Computed values

With r²SCAN, we obtain for Sr2Ga2Bi [Cmmm] (+2% biaxial strain in the (001) plane) a maximum first-shell Bi–neighbour separation r_max of 3.198 Å and a strain perpendicular to the (001) plane of -1.652 %.